Simulation summary

formula	space group	method	result
AuLa4Ru	C2/c	r²SCAN	conventional cell volume (Z = 4) 718.0 Å³
CoLaNiSe6Y	R3	r²SCAN	unit-cell volume (hexagonal axes, Z = 3) 625.5 Å³; volume per atom 20.85 Å³
AlAsGaSb	R3m	r2SCAN+rVV10	volume of the unit cell (hexagonal axes, 12 atoms) 309.7 Å³
Ga5Ni	I4/mcm	r²SCAN	unit cell volume 378.2 Å³; number of formula units Z 4
calcium superoxide	P42/n	r²SCAN	volume of the unit cell 135.7 Å³; number of atoms in the cell 10
BNdPt3	P4mm	r²SCAN	unit cell volume 82.10 Å³; number of atoms in the cell 5; volume per atom 16.42 Å³
CoNi3Be4	Im-3m	r²SCAN	volume of the unit cell (16 atoms) 137.3 Å³
ordered In0.4Sc0.6N	C2/m	PET-MAD-S 1.6 (machine-learned potential)	conventional cell volume (20 atoms) 236.3 Å³
CuHfO3	R-3	GGA-PBEsol	volume of the unit cell (hexagonal axes) 335.5 Å³; number of formula units Z 6
CaCdMg2Se3Te	Immm	r²SCAN	cell volume V 389.9 Å³; number of formula units Z 2
AgCdGeLiSe3Te	P1	PET-OMat-S (machine-learned potential)	unit cell volume (Z = 1) 221.6 Å³; volume per atom 27.70 Å³
H6HgNa2Zn	Fm-3m	GGA-PBEsol	conventional cell volume 437.7 Å³; number of formula units Z 4; volume per atom 10.94 Å³
HfOS2Zn	Cc	PBEsol+U	volume of the conventional unit cell 334.4 Å³; number of atoms in the cell 20; volume per atom 16.72 Å³
V3Mo3Si2	R32	r²SCAN	unit-cell volume (hexagonal axes) 326.7 Å³; number of atoms in the cell 24
In4N2PSb	P-4m2	MS-B86bl	cell volume 179.5 Å³; number of atoms in the cell 8; volume per atom 22.43 Å³
F6KRhSr	P312	SevenNet-l3i5 (machine-learned potential)	unit-cell volume 154.8 Å³; number of formula units Z 1; volume per atom 17.20 Å³
AgO5S2	C2/c	r2SCAN+D3(BJ)	cell volume (32 atoms) 487.6 Å³; volume per atom 15.24 Å³
AgBaBiCuSb	P4/nmm	r2SCAN+rVV10	cell volume 260.8 Å³; number of formula units Z 2
KNb2O6Sc	I-42m	GGA-PBEsol	unit cell volume 238.0 Å³; number of formula units Z 2
MgGeP2	I-42d	r²SCAN	unit-cell volume 351.8 Å³; number of atoms in the cell 16; volume per atom 21.99 Å³
Cd2CoSn	P63/mmc	SevenNet-l3i5 (machine-learned potential)	conventional cell volume (Z = 2) 151.6 Å³; volume per atom 18.95 Å³
orthorhombic platinum monosilicide	-	PBE+D3	volume of the unit cell 118.9 Å³; number of formula units Z 4
Al2PtYZn	I4mm	N12	unit cell volume 181.1 Å³; number of formula units Z 2; volume per atom 18.11 Å³
PdPt7Sn	Imm2	GGA-PBEsol	unit cell volume (18 atoms) 276.9 Å³; volume per atom 15.39 Å³
AlSbO3S	P-1	r2SCAN+rVV10	unit-cell volume 1163 Å³; number of formula units Z 12
MoPtZr2	Fm-3m	TM	conventional cell volume (Z = 4) 288.9 Å³
ordered Sn0.5Si0.5C	P-4m2	SCAN	conventional cell volume 51.71 Å³; number of atoms in the cell 4; volume per atom 12.93 Å³
In7AlN8	Cm	GFN1-xTB (tight binding)	volume of the conventional unit cell 535.2 Å³; number of formula units Z 2
Na2S4SiZn	I-4	GGA-PBEsol	volume of the conventional unit cell (16 atoms) 347.4 Å³
NbO4Si	Pmmn	HSE	unit cell volume (Z = 4) 277.2 Å³
Li2SnF6	P-31m	optB88-vdW	volume of the conventional unit cell (9 atoms) 99.31 Å³
CaCu2GeS4	I-42m	r2SCANh	unit cell volume (Z = 2) 326.9 Å³